{"compound": "monoclinic Li5Si2As4", "space_group": "C2/m", "method": "r²SCAN", "energy above hull [meV/atom]": 47, "cohesive energy [eV/atom]": 3.15, "states at Fermi level [per eV per atom]": 0.07, "unenhanced Sommerfeld coefficient [mJ/(mol K²)]": 1.8, "density [g/cm³]": 3.17}